Calculations on CuSCN (copper thiocyanate) (space group P63mc, #186) with r2SCAN with HSE06 band edges yield a Fermi-level limit for hole doping measured upward from the top of the valence band of -0.68 eV and a depth of the n-type pinning level below EC of 1.97 eV.
Calculations on MoCrY2CSi2 (010) (space group Cm, #8) (5.6 Å film) with hybrid DFT (HSE06) (remark: doubtful: it includes the strain energy of another functional's geometry) yield a surface energy of 1.8 J/m².
Calculations on Zr2GeAsTe2 (space group P-4m2, #115) with DFT (PBEsol) yield a mean atomic volume of 21 Å³/atom.
Calculations on CaInAlGe2 (space group P3m1) with HSE12s+SOC yield a calculated energy band gap of 0.0 eV.
Calculations on SrCuS2O8 (space group P-1, #2) with r2SCAN+U yield a closest S–O contact distance of 1.46 angstrom, a closest Cu–O contact distance of 1.99 angstrom and a closest Sr–O contact distance of 2.75 angstrom.
Calculations on valence-band holes in CsMnO4 (caesium permanganate) (space group Pnma, #62) with r2SCAN+SOC (remark: The holes are so heavy that they may hop rather than move in bands, which the calculation assumes) yield a Seebeck coefficient (1e+18 cm⁻³ doping, 900 K) of 906 μV K⁻¹, a Seebeck coefficient (1e+19 cm⁻³ doping, 900 K) of 707 μV K⁻¹, a Seebeck coefficient (1e+20 cm⁻³ doping, 900 K) of 509 μV K⁻¹ and a Seebeck coefficient (1e+21 cm⁻³ doping, 900 K) of 310 μV K⁻¹.
With r2SCAN+rVV10, we obtain for PrH2 (space group Fm-3m) (no spin) an E_f of -0.7 eV per atom. In the lab, PrH2 (Fm-3m) shows a formation enthalpy of -200 kJ/mol, or -0.691 eV/atom (single crystal, 298 K).
Calculations on AgTi4C3 (space group P63/mmc, #194) with OFR2 yield a DOS within ~0.4 eV of EF of 0.453 states/eV per atom.
With DFT-LDA, we obtain for Al2Co (space group Fm-3m, #225) (remark: without LO-TO splitting) a highest optical phonon frequency at Γ of 340 cm-1.
With OFR2, we obtain for the (110) surface of Ti3GaC (space group C2/m) (11.8 Å film) a DOS within ~0.2 eV of EF of 0.769 states/eV per atom.
Calculations on GaPdCaGe2 (space group I-4m2, #119) with DFT (r2SCAN) yield a smallest germanium–germanium separation d_min of 2.47 angstrom, a closest Ga–Ge contact distance of 2.56 angstrom, a closest Pd–Ge contact distance of 2.56 angstrom and a closest Ca–Ge contact distance of 3.22 angstrom.
Calculations on MgZn3Se4 (space group P-43m) with a calculation of effective masses (r2SCAN on HSE06's structure, without spin-orbit coupling) yield an energy separation to the next band at the valence band maximum of 0.00 eV.
Calculations on SnAg3Pd6 (space group P2/m, #10) with DFT (r2SCAN) yield a crystal density of 11.21 g/cm³, an E_compound − E_competing phases of 30 meV per atom, an atomization energy per atom of 3.86 eV per atom and a density of states at the Fermi level of 0.39 per eV per atom.
Calculations on liebenbergite (nickel(II) orthosilicate) with DFT (r2SCAN) yield a bulk modulus B of 165 GPa. Measurements on it find a bulk modulus of 165.3 GPa (olivine, single crystal, 298 K, adiabatic, Hill average of single-crystal constants, Brillouin scattering).
Calculations on the Li_i defect in antifluorite dimagnesium germanide with r2SCAN with HSE06 band edges yield a charge-state transition level (0/+) referenced to the VBM of 0.50 eV and a charge-state transition level (0/+) under the CBM of 0.01 eV.
Calculations on the neutral v_S defect in 1T-lithium vanadium disulfide (S-rich) with DFT (r2SCAN) yield a ΔEf without atomic relaxation of 3.35 eV.
Calculations on MnBO3 (space group R-3c, #167) with PBEsol+SOC yield a DOS within ~0.2 eV of EF of 0.258 states/eV per atom, a maximum spin magnetic moment on a single atom of 3.727 Bohr magnetons and a maximum on-site orbital magnetic moment (absolute value) of 0.015 Bohr magnetons.
Calculations on PtIn2GeO6 (space group R3) (+3.6% uniaxial strain along [0001]) with DFT-LDA yield a mean atomic volume of 12 Å³/atom.
With MS-PBEl, we obtain for InNi2Mg (space group P4/mmm, #123) an E_f of -0.2 eV per atom.
With r2SCAN+rVV10, we obtain for Sb-121 Moessbauer spectrometry of Li2CsSbS4 (space group I-42m, #121) an isomer shift (IS) at the Sb site relative to InSb of 2.76 mm/s, a quadrupole coupling eQV_zz at the Sb site of 1.12 mm/s, a zz component of the Sb electric-field-gradient tensor in its principal axis system of -2.55 ×10²¹ V/m² and a Sb quadrupolar asymmetry parameter ηQ of 0.00.
With DFT (r2SCAN), we obtain for TaW (space group Fd-3m) a magnetic moment per atom of 0.0 μB/atom.
Calculations on Al5AgTe8 (space group P-42m, #111) with r2SCAN+rVV10 yield a mean atoms-in-molecules (AIM) basin volume for Ag of 24.7 Å³, a mean atoms-in-molecules (AIM) basin volume for Al of 8.8 Å³ and a mean atoms-in-molecules (AIM) basin volume for Te of 45.8 Å³.
Calculations on N on O's site in ilmenite-type ZnGeO3 (space group R-3) with hybrid DFT (HSE06) yield a charge-state transition level (0/+) referenced to the VBM of 0.85 eV, a charge-state transition level (0/+) under the CBM of 3.57 eV, a charge-state transition level (-/0) referenced to the VBM of 2.26 eV and a charge-state transition level (-/0) under the CBM of 2.16 eV.
Calculations on Sn5PSe4 (space group I4/mmm, #139) with r2SCAN+rVV10 yield a mean atoms-in-molecules (AIM) basin volume for Sn of 22.8 Å³, a mean atoms-in-molecules (AIM) basin volume for P of 26.2 Å³ and a mean atoms-in-molecules (AIM) basin volume for Se of 29.1 Å³.
With DFT (r2SCAN), we obtain for Au2PdBa5O (space group Cmc21, #36) a N(EF) of 0.43 per eV per atom.
Calculations on ordered Hg0.5Zn0.5O (space group R-3m, #166) (-2.4% biaxial strain in the (10-10) plane) with optB88-vdW (remark: doubtful: a label or description may not fit the structure that was computed) yield an electron band mass of 0.42 m₀.
With DFT (r2SCAN), we obtain for ZnCaP (space group C2/m, #12) an RMS atomic displacement (P, a axis, 298 K) of 0.082 angstrom, an rms vibrational amplitude of P in the b direction at 298 K of 0.090 angstrom and a u_rms of P along c at 298 K of 0.098 angstrom.
With r2SCAN with HSE06 band edges, we obtain for Sb on Sn's site in SrSnSi3O9 (space group P-6c2) a no-phonon line energy for hole trapping by the defect in charge state -1 of 4.06 eV, a reorganization energy for hole capture by the q = -1 defect of 1.46 eV, an average vibrational quantum for hole capture by a center of charge -1 of 71 meV, a lower bound on the Huang–Rhys factor S for hole capture in charge state -1 of 20.7, a classical nonradiative hole-trapping barrier (defect charge -1 before capture) of 1.15 eV and a PL peak position for radiative hole capture by the -1 charge state of 2.60 eV.
Calculations on Mn2MgF6 (10-11) (space group R-3, #148) (9.2 Å film) with DFT (PBEsol) yield a surface EA of 3.1 eV.
Calculations on PdRhGe2 (space group P21/m, #11) with DFT (r2SCAN) yield an E_f of -0.5 eV per atom.
With DFT (r2SCAN), we obtain for In2AgNi2 (space group P3m1, #156) a calculated energy band gap of 0.0 eV.
Calculations on CoIr2Ba (space group R3m, #160) with PBEsol+DMFT yield a max. long-lived d moment (PM state) of 1.339 Bohr magnetons, a largest unscreened (instantaneous) d-shell local moment of 1.762 Bohr magnetons and an effective mass enhancement of 3.264.